Simulation summary

[GGA-PBE] Mg5Hg2SeTe6 (Imm2): conventional cell volume = 949.0 Å³, number of atoms in the cell = 28, volume per atom = 33.89 Å³
[r2SCAN+rVV10] AgInSiSe4 (I-4): unit cell volume (14 atoms) = 354.9 Å³, volume per atom = 25.35 Å³
[GGA-PBEsol] intermetallic Cr2Ru (Fd-3m): cell volume V (Z = 8) = 285.8 Å³
[r²SCAN] Mn3MoO6 (manganese molybdenum oxide) (R-3): unit-cell volume (hexagonal axes) = 693.7 Å³, number of atoms in the cell = 60, volume per atom = 11.56 Å³
[r²SCAN] ScAl5N5 (scandium aluminum nitride) (P3m1): conventional cell volume (Z = 4) = 499.0 Å³
[GGA-PBEsol] intermetallic CdZrZn2 (P4/mmm): volume of the conventional unit cell = 69.71 Å³, number of atoms in the cell = 4
[r²SCAN] Zr2CN (P4/mmm): volume of the unit cell (4 atoms) = 50.20 Å³
[r2SCAN+U+rVV10] CoNbBr6 (C2): cell volume V (16 atoms) = 455.7 Å³
[LDA] MoReSi (molybdenum rhenium silicide) (P-62m): conventional cell volume (Z = 3) = 124.5 Å³
[GGA-PBEsol] MgHg2Zn3S6 (magnesium mercury zinc sulfide) (P3m1): unit cell volume (Z = 1) = 260.4 Å³
[r²SCAN] Al3As2P (P3m1): cell volume (6 atoms) = 132.2 Å³, volume per atom = 22.04 Å³
[r²SCAN] intermetallic Zr6RuIr5 (P2/m): unit cell volume = 212.6 Å³, number of atoms in the cell = 12
[r²SCAN] Pd8Al2Bi (Cm): volume of the conventional unit cell = 351.1 Å³, number of atoms in the cell = 22, volume per atom = 15.96 Å³
[r²SCAN] InGaSe2 (indium gallium selenide) (I222): volume of the conventional unit cell = 417.8 Å³, number of formula units Z = 4, volume per atom = 26.11 Å³
[vdW-DF3-opt2] SrCd2Sb2 (strontium cadmium antimonide) (P-3m1): unit cell volume = 151.2 Å³, number of atoms in the cell = 5
[r2SCAN+rVV10] InSn2I4Cl (Fmm2): unit cell volume (64 atoms) = 2273 Å³